DFT results

Compound, Symmetry, Method, Result
C15 SrPd2, -, LDA, density of states within about 0.2 eV of the Fermi energy 0.489 states/eV per atom
Cs3AgTe2, Cmcm, r2SCAN, volume per atom 47 Å^3/atom
Sr9FeO10, #166, r²SCAN+U, formation enthalpy -2.9 eV/atom
Ir3Te8, R-3, r²SCAN+rVV10, smallest principal value of ħω_p 1.67 eV; integrated solar absorptance A_sol of an optically flat surface 54 %; intermediate principal plasma energy normalized to the largest 1; mean absorption cross section per unit volume of a small sphere in water at wavelengths from 400 to 700 nm 7.7 μm² per μm³
Li2LuScO4, #13, a fit to the RPA's screening (on r²SCAN's bands), inverse screening length 1.41 Å⁻¹
La7As2Se6, Fm-3m, r2SCAN, volume per atom 31 Å^3/atom
In3TaSe2, #187, "r²SCAN+rVV10, for the best-conducting or the mean polarisation", lowest plasmon resonance energy (max-conductivity or avg. polarization) 4.19 eV
LiTc2B2, #127, linear response in PBEsol, electron-phonon coupling strength 0.28